Calculated properties

formula	space group	method	energy below which phonons contribute half of the electrical resistivity at 77 K [meV]
face-centered cubic elemental lead	-	PBEsol+SOC	4.6
Cd2Au4Ca	I4/mmm	PBEsol+SOC	7.2
Pt2Sr	Fd-3m	PBEsol+SOC	11
Nb10Si6C	P-31m	r2SCAN meta-GGA	19